{"formula": "MgS", "sg": "R3m", "case": "at 600 kelvin", "xc": "r2SCAN", "Λ_median of heat-carrying phonons [nm]": 29, "median group speed of heat-conducting phonon modes [km/s]": 3.2, "median τ of heat-carrying phonons [ps]": 7.8}
{"formula": "Li2ZrTeO6", "sg": "R3", "xc": "HSE06", "high-frequency dielectric constant": 3.78, "refr. index": 1.94, "birefringence δ": 0.035, "reflectivity below the band gap": 0.103, "αe [Å³ per formula unit]": 12.3}
{"formula": "Ba2NiOsO6", "sg": "Fm-3m", "xc": "r2SCAN", "theoretical total gap width in the non-metallic spin channel [eV]": 1.82}
{"formula": "K3Ca2WO6", "sg": "C2/m", "xc": "r2SCAN+U", "theoretical band gap Eg [eV]": 1.76}